With r²SCAN+rVV10, we obtain for molybdenum (110) deposited on titanium monosilicide (210) (remark: this method failed its lab check) an interfacial work of separation of 4.50 J/m2, a Wad (capped at 2γ_metal) of 4.50 J/m2 and a θc of 70 deg.
Calculations on LaFe2Ge2 (I4/mmm) with r²SCAN yield a logarithmic derivative of the magnetic moment with respect to volume of 0.56 and a K of 100 GPa.
Calculations on LaTiO (P4/nmm) with r²SCAN yield a magnetic moment per atom of 0.4 μ_B/atom.
Calculations on ZnGeO3 (P-1) (at the lattice parameters of ZnTiO3) with r²SCAN yield an ε(0) of 15.
Calculations on a largely disordered CdIr/a-Al2O3 gate stack, with 4.5 interfacial O atoms per nm² with r²SCAN with HSE06 band edges (remark: a learned potential made the glass; doubtful) yield a hole barrier height of 3.411 eV.
Calculations on Ba4Hg3Tl (I4/mmm) with r²SCAN yield a mean interband ε″ (800–2500 nm) of 28.
With r²SCAN, we obtain for CrPd3Au4 (Immm) a Bader volume averaged over Cr sites of 10.9 Å3, a Bader volume averaged over Pd sites of 15.9 Å3 and a Bader volume averaged over Au sites of 17.6 Å3.
With HSE, we obtain for Te replacing Ga in melt-quenched amorphous Ga40O60 (at.%) (mean value for the sites sampled) (remark: this method missed its lab check; a learned potential made the glass) an unrelaxed charge transition level from E_VBM, +2 → +3 in the +2 geometry of 0.20 eV, a vertical charge transition level below the CBM, charge +2 to +3 of 3.55 eV, an unrelaxed charge transition level from E_VBM, +2 → +1 in the +2 geometry of 2.85 eV, a vertical charge transition level below the CBM, charge +2 to +1 of 0.90 eV, an unrelaxed charge transition level from E_VBM, 0 → +1 in the 0 geometry of 2.08 eV and a vertical charge transition level below the CBM, charge 0 to +1 of 1.67 eV.
With r²SCAN, we obtain for CuAgAu4 (Cmmm) a density of states at the Fermi level with spin-orbit coupling of 0.29 per eV per atom.
With r²SCAN+rVV10 with HSE06 band edges, we obtain for Pm-3m TlCl(110) on I-42d CuAlSe2(110) a hole barrier from TlCl into CuAlSe2 of -1.52 eV and an electron barrier from CuAlSe2 into TlCl of -1.56 eV.
Calculations on Li2CaMgCl6 (R3) with HSE yield a calculated direct band gap of 7.08 eV and a calculated electronic band gap Eg with SOC included of 7.05 eV.
With r²SCAN, we obtain for SrCuAs2 (Cmcm) a cell volume per atom of 21 A^3/atom.
Calculations on Hf4BTe5 (C2/m) with r²SCAN+rVV10 yield a number of electrons in occupied 5p states per Te atom of 4.3 and a Te 5p-band center vs. EF (occupied states) of -2.77 eV.
With r²SCAN, we obtain for BaSiF6 (Fm-3m) a conduction-band effective mass of 0.63 m_e.
Calculations on conduction electrons in zinc-blende AlAs (F-43m) with PBEsol on HSE06 bands (remark: The power factor isn't converged with the carriers' mesh of wavevectors) yield a drift mobility at room temperature of 550 cm²/Vs, a μw (300 K) of 350 cm²/Vs, a diffusion coefficient D at room temperature of 14 cm²/s, a momentum relaxation time at room temperature of 100 fs, an acoustic-phonon resistivity share ρac/ρ to the nearest 5% of 15 and a transport effective mass at room temperature of 0.33 m_e.
With PET-OMAD-S+D3(BJ) (machine-learned potential), we obtain for ordered MoSe1.5Te0.5 (P-6m2) a wavenumber of the lowest-lying optical phonon at the Brillouin zone centre (negative if imaginary) of 22.92 cm⁻¹.
Calculations on Cu8Fe2O5(PO4)4 (C2) with r²SCAN+U shifted to the HSE06 gap yield a n(0) of 2.00, an ε∞ of 4.01, a RI at 589 nm of 2.18, an optical anisotropy Δn in the long-wavelength limit of 0.111, an optical birefringence at 589 nm of 0.194 and a direct absorption onset at α = 1 μm⁻¹ of 2.39 eV.
With GGA-PBEsol, we obtain for Cd2HgZnS4 (Cm) a direction-averaged hole mass mh (harmonic mean) of 0.239 m_e, a Hill shear modulus of 19.97 GPa, a Young's modulus E in the Hill approximation of 54.29 GPa, a ν_VRH of 0.359 and a polycrystalline longitudinal elastic wave velocity vl of 4.068 km s⁻¹.
Calculations on W3MoSi8 (P4/mmm) with GGA-PBEsol yield a c33 of 550.8 GPa, a c44 of 209.4 GPa, a ν_VRH of 0.168, a polycrystalline longitudinal elastic wave velocity vl of 7.362 km s⁻¹, a polycrystalline shear wave velocity of 4.652 km s⁻¹ and an elastic Debye temperature θD of 642.6 K.
With HSE, we obtain for MoB2O6 (Pmn21) a cell volume per atom of 13 A^3/atom.
Calculations on TlIn2PaBr8 (P2/m) with r²SCAN+rVV10 yield a convex hull distance ΔE_hull of 90 meV atom⁻¹, an E_coh of 3.34 eV/atom, a volumetric mass density of 4.62 g/cc and a heat of formation with spin-orbit effects included of -1.136 eV/atom.
Calculations on Y2Ni4CuSb3 (P-4m2) with r²SCAN yield a DOS at the Fermi level of 0.51 per eV per atom.
With r²SCAN, we obtain for Y4CoZn (C2/c) (remark: metallic, and in good metals electrons carry most of the heat) a K/G of 2.39, a speed of longitudinal sound waves of 3.87 km s⁻¹, a shear-wave speed cs of 2.00 km s⁻¹, an average elastic wave velocity vm of 2.24 km s⁻¹, a Debye temperature (ΘD) of 226 K and an amorphous limit of the lattice thermal conductivity of 0.50 W/m-K.
Calculations on AuAlSe2 (I-42d) with G0W0@r²SCAN (with r²SCAN's spin-orbit coupling added) yield a minimum vertical band gap from one-shot GW with spin-orbit coupling of 1.27 eV and a calculated G0W0+SOC direct–fundamental gap difference of 0.00 eV.
With r²SCAN, we obtain for Fe2AlB2 MAB phase a R at λ = 450 nm of 45 %, a R at λ = 550 nm of 45 %, a R at λ = 633 nm of 45 % and a R at λ = 650 nm of 46 %.
With GGA-PBEsol, we obtain for HfPtCu4 (F-43m) a ρ(300 K) of 20 μΩ-cm.
Calculations on a (10-10) slab of Au5Al (~13 Å thick ({11-20} of the parent hexagonal lattice)) with r²SCAN yield a calculated band gap of 0.0 eV.
Calculations on SnTiSe2Te2 (P3m1) with PBEsol+DMFT yield a maximum dynamically screened moment of a d shell in the paramagnetic state of 0.100 μ_B, a maximum instantaneous local moment of a d shell of 1.491 μ_B and a quasiparticle mass renormalisation of 1.062.
With HSE, we obtain for Cs2KRuO4 (I-4) a calculated band gap of 2.4 eV.
Calculations on Sr2Zn3Ga (Fmmm) with r²SCAN yield a number of electrons in occupied 3d states per Zn atom of 10, a Zn 3d-band center vs. EF (occupied states) of -7.33 eV, a number of electrons in occupied 4s states per Ga atom of 1.7, a Ga 4s-band center vs. EF (occupied states) of -5.95 eV, a number of electrons in occupied 4p states per Ga atom of 3.5 and a Ga 4p-band center vs. EF (occupied states) of -1.57 eV.
With HSE06+SOC, we obtain for Ag2Sc2HfS6 (P-31m) a thermoelectric power of the undoped crystal at 900 K with density-of-states scattering of 233 μV/K.
With r²SCAN+rVV10, we obtain for ordered Sn0.5Ge0.5S (Pmn21) a m*e (∥ layers) of 0.35 m_e, a conduction-band density-of-states effective mass of 0.65 m_e, a CB effective density of states at room temperature of 1.3e+19 cm⁻³, an energy separation between the two lowest conduction bands of 0.50 eV, an effective mass of a hole (m*h) of 0.46 m_e and an in-plane mh* of 0.33 m_e.